First-principles data

[r2SCAN] Al3PtTa2 (space group R-3m, rhombohedral): field gradient Vzz (Ta) = -7.45 ×10²¹ V/m², field gradient's asymmetry (Ta) = 0.00, quadrupole coupling size (Ta) = 571 MHz, highest NQR line (Ta) = 122 MHz, field gradient Vzz (Al) = -0.98 ×10²¹ V/m², field gradient's asymmetry (Al) = 0.08
[r2SCAN+rVV10] TaAg3Te4 (space group P-43m, cubic): field gradient Vzz (Ag) = -4.11 ×10²¹ V/m², field gradient's asymmetry (Ag) = 0.00, field gradient Vzz (Ta) = 0.00 ×10²¹ V/m², field gradient Vzz (Te) = -6.58 ×10²¹ V/m², field gradient's asymmetry (Te) = 0.00
[r2SCAN] Al2Ir2CoFeV2 (space group P-4m2, tetragonal): field gradient Vzz (Al) = -0.31 ×10²¹ V/m², field gradient's asymmetry (Al) = 0.85, quadrupole coupling size (Al) = 1.09 MHz, highest NQR line (Al) = 0.295 MHz
[r2SCAN] SnTlF7 (space group P2_1/c, monoclinic): field gradient Vzz (Tl) = -7.55 ×10²¹ V/m², field gradient's asymmetry (Tl) = 0.32, field gradient Vzz (Sn) = -1.48 ×10²¹ V/m², field gradient's asymmetry (Sn) = 0.11
[r2SCAN] SnPd14Rh (space group Amm2, orthorhombic): field gradient Vzz (Rh) = 3.76 ×10²¹ V/m², field gradient's asymmetry (Rh) = 0.59, field gradient Vzz (Sn) = -2.51 ×10²¹ V/m², field gradient's asymmetry (Sn) = 0.70
[r2SCAN] Y2Ni2Pt (space group Immm): field gradient Vzz (Y) = -4.90 ×10²¹ V/m², field gradient's asymmetry (Y) = 0.49, field gradient Vzz (Ni) = 5.07 ×10²¹ V/m², field gradient's asymmetry (Ni) = 0.30, quadrupole coupling size (Ni) = 19.8 MHz, highest NQR line (Ni) = 10.1 MHz
[r2SCAN] BaSr2In6 (space group P6/mmm): field gradient Vzz (Sr) = 0.53 ×10²¹ V/m², field gradient's asymmetry (Sr) = 0.00, quadrupole coupling size (Sr) = 3.87 MHz, highest NQR line (Sr) = 0.645 MHz, field gradient Vzz (In) = 7.09 ×10²¹ V/m², field gradient's asymmetry (In) = 0.42
[r2SCAN] RePO5 (space group C2/c, monoclinic): field gradient Vzz (Re) = 11.2 ×10²¹ V/m², field gradient's asymmetry (Re) = 0.55, quadrupole coupling size (Re) = 524 MHz, highest NQR line (Re) = 149 MHz, field gradient Vzz (P) = 4.09 ×10²¹ V/m², field gradient's asymmetry (P) = 0.15